First-principles data

formula & space group & case & experiment & functional & remark & result \\
\hline
Cu-Al-Sn compound Cu$_6$AlSn & P$\bar{6}$m2, #187 & - & - & DFT (r2SCAN) & - & worst-axis resistivity scaling figure of merit ρ$_0$ × λ 9.03 ×10⁻¹⁶ Ω m² \\
LiVO(PO$_4$)·2H$_2$O & Cmce, #64 & - & - & r²SCAN+U & - & effective density of states at the valence band edge at 300 K 2.3e+20 cm⁻³; spacing between the uppermost valence band and the next one of like spin 0.00 eV; energy spacing ΔE between the α- and β-spin valence-band tops 1.53 eV \\
Hf-Nb-Mn compound HfNbMn & I4mm, #107 & - & - & DFT (r2SCAN) & - & CIELAB lightness 81; a* 1; CIELAB yellow-blue coordinate b* -3; CIELAB chroma C* 3 \\
barium magnesium antimonide (Ba$_2$MgSb$_2$) & P$\bar{3}$m1, #164 & - & - & PET-OMat-S (machine-learned potential) & doubtful: the cell is unstable against strain in DFT & elastic stiffness coefficient c$_{11}$ 17.70 GPa; elastic stiffness coefficient c$_{12}$ 38.21 GPa; elastic stiffness coefficient c$_{13}$ 13.67 GPa; elastic stiffness coefficient c$_{33}$ 44.52 GPa; elastic stiffness coefficient c$_{44}$ 10.38 GPa \\
Er-Ag-Pb compound ErAgPb & P$\bar{6}$2m, #189 & - & - & WC & - & magnetic moment 0.83 μB/atom \\
Mg-Au compound Mg$_3$Au$_4$ & R$\bar{3}$, #148 & - & - & DFT (r2SCAN) & - & CIELAB lightness 93; a* -1; CIELAB yellow-blue coordinate b* 1; CIELAB chroma C* 1 \\
InGaTe2 & P4/mmm & at 6 GPa & - & DFT (r2SCAN) & - & volume per atom 25.3 A^3/atom \\
bismuth chromium oxide (Bi$_6$Cr$_2$O$_{15}$) & Ccc2, #37 & neutral V$_{Cr}$ defect, μ_Cr at the Cr-rich limit & - & DFT (r2SCAN) & - & ΔM$_{net}$ 0.0 μB \\
Ag2HgGeTe3S & Cm & - & - & r²SCAN with spin–orbit coupling & The undoped crystal's own electrons and holes change the coefficient by 10 μV/K or more up to 10¹⁹ per cm³ at 600 K and up to 10²⁰ at 900 K, and the second set's often at heavier doping and lower temperature too. Those values, of which some even have their sign reversed, hang on the gap, and on giving electrons and holes the same relaxation time. r2SCAN usually makes a gap too narrow. HSE06 gives these bands a gap of 0.62 eV & intrinsic Seebeck coefficient at 300 K with DOS scattering -313 μV/K; intrinsic Seebeck coefficient at 600 K with DOS scattering -203 μV/K; intrinsic Seebeck coefficient at 900 K with DOS scattering -162 μV/K \\
NbO(PO4) & Pnma & - & - & r²SCAN shifted to the HSE06 gap & - & long-wavelength refractive index 1.89; ion-clamped dielectric constant 3.57; index of refraction at 589 nm 1.93; Δn(λ → ∞) 0.152; birefringence at 589 nm 0.165; Abbe number V$_d$ 29 \\
ordered Cu$_2$Hf$_{0.5}$Zr$_{0.5}$Se$_3$ & Pm, #6 & - & - & rev-vdW-DF2 & - & alloy formation enthalpy from the P21/m parent compounds Cu$_2$HfSe$_3$ and Cu$_2$ZrSe$_3$ 0.075 meV atom⁻¹ \\
cesium thallium antimonide (Cs$_6$TlSb$_3$) & P2$_1$/m, #11 & - & - & r²SCAN+rVV10 & - & mean Bader effective charge Q$_B$ of Cs 0.67 e; mean Bader effective charge Q$_B$ of Tl -0.09 e; mean Bader effective charge Q$_B$ of Sb -1.31 e \\
yttrium scandium oxide (YScO$_3$) & Pnma, #62 & - & - & a fit to the RPA's screening (on r²SCAN's bands) & - & screening wave vector 1.45 Å⁻¹ \\
CsNa2CeI6 & R3, rhombohedral & - & - & r²SCAN+U & - & magnetic moment at the Ce site 1.03 μB \\
Sc$_4$ON & Imma, #74 & - & - & DFT (r2SCAN) & - & elastic tensor component C$_{11}$ 222 GPa; elastic tensor component C$_{12}$ 33.0 GPa; elastic tensor component C$_{13}$ 87.3 GPa; elastic tensor component C$_{22}$ 205 GPa; elastic tensor component C$_{23}$ 90.6 GPa; elastic tensor component C$_{33}$ 156 GPa \\
Ga$_{21.4}$Sn$_{15.5}$O$_{63.1}$ glass & - & - & - & r²SCAN+rVV10 & a learned potential made the glass & mass density ρ$_m$ 5.920 g/cc; Young's modulus 132.097 GPa; average number of nearest neighbors per cation 5.198; mean bond length 1.983 Å; E$_{form}$ -1.883 eV per atom \\
Cr$_3$C$_2$(001)/InGaSb$_2$(100) [zincblende (110)], fit 2 & - & - & - & r²SCAN+rVV10 & this method failed a lab check: work of separation & work per unit area to separate the interface into two free surfaces 2.11 J m-2 \\
Y$_4$P$_3$Se & I4/mmm, #139 & - & - & hybrid DFT (HSE06) & - & calculated electronic band gap 0.00 eV \\
ordered AgInTe$_{0.5}$Se$_{1.5}$ & C2, #5 & N$_{Se}$ defect, 2b (0, 0.76, 0.5) & - & DD-RSH-CAM & - & transition level ε(0/1−) measured from the VBM 0.17 eV; transition level ε(0/1−) measured down from the CBM 1.09 eV \\
lithium manganese bromide (LiMnBr$_4$) & I$\bar{4}$, #82 & - & - & DFT (r2SCAN) & - & magnetic moment 0.00 μB/atom \\
GaV4S8 & F-43m & - & saturation moment per atom 0.062 μB & optB88-vdW & - & magnetic moment 0.38 μB/atom \\
Mg$_3$SbP & P6$_3$cm, #185 & - & - & r²SCAN+rVV10 & - & mass per unit volume 2.97 g/cc; energy relative to competing phases 19 meV atom⁻¹; atomization energy per atom 2.99 eV per atom \\
lanthanum niobium oxide (La$_3$NbO$_7$) & Cmcm, #63 & - & - & DFT (r2SCAN) & - & elastic tensor component C$_{44}$ 61.7 GPa; elastic tensor component C$_{55}$ 90.1 GPa; elastic tensor component C$_{66}$ 66.9 GPa \\
ordered MgSn$_{0.5}$Ge$_{0.5}$P$_2$ & I$\bar{4}$, #82 & - & - & DFT (r2SCAN) & - & formation energy from the elements -0.40 eV per atom \\
barium aluminum niobium oxide (BaAlNbO$_5$) & C2/c, #15 & N$_{O}$ defect, lattice site 4e (0, 0.06, 0.25), growth environment where the defect forms most readily & - & r²SCAN with HSE06 band edges & - & defect formation energy ΔH$_D$,q (q = +3, E$_F$ = E$_V$) -3.35 eV; defect formation energy ΔH$_D$,q (q = +2, E$_F$ = E$_V$) -1.80 eV; defect formation energy ΔH$_D$,q (q = 0, E$_F$ = E$_V$) 2.82 eV; defect formation energy ΔH$_D$,q (q = -1, E$_F$ = E$_V$) 4.46 eV \\
Ce2Sc2Si2O & I4/mmm & - & - & DFT (r2SCAN) & - & mean Bader effective charge Q$_B$ of Ce 1.27 e; mean Bader effective charge Q$_B$ of Sc 1.57 e; mean Bader effective charge Q$_B$ of Si -2.10 e; mean Bader effective charge Q$_B$ of O -1.48 e \\
Rh-Co-Pt compound RhCo$_3$Pt & R3m, #160 & - & - & DFT (r2SCAN) & - & lattice constant a 2.630 Å; c lattice constant 31.62 Å; mass per unit volume 12.48 g/cc; average nearest-neighbor distance ⟨d$_{NN}$⟩ 2.520 Å; shortest interatomic distance 2.458 Å \\
calcium titanium iridium germanide (Ca$_2$TiIr$_4$Ge$_3$) & P$\bar{4}$m2, #115 & - & - & DFT (r2SCAN) & - & DOS at the Fermi level (SOC included) 0.46 per eV per atom \\
CsBiCl6 & R-3m & - & - & PET-MAD-S 1.6 (machine-learned potential) & - & volume per atom 34.8 A^3/atom \\
CaZn$_2$P$_2$(0001)/KHoS$_2$(0001) & - & - & - & r²SCAN+rVV10 & - & work per unit area to separate the interface into two free surfaces 0.321 J m-2; shortest distance across the interface 3.29 Å; interfacial dipole 1.60 eV \\
CdBeSi$_2$P$_4$ & I$\bar{4}$, #82 & - & - & hybrid DFT (HSE06) & - & formation energy from the elements -0.31 eV per atom \\
Sr-Ni-Ir-Sn compound Sr$_2$Ni$_3$IrSn$_4$ & P$\bar{4}$m2, #115 & - & - & DFT (r2SCAN) & - & EFG tensor eigenvalue V$_{zz}$ for Sr -0.94 ×10²¹ V/m²; EFG asymmetry (Sr) 0.41; Sr quadrupolar coupling magnitude 6.95 MHz; highest ν$_{NQR}$(Sr) 1.14 MHz \\